DFT results

r²SCAN run on V2O5 (P212121, orthorhombic) finished: unit cell volume = 373.5 Å³, number of atoms in the cell = 28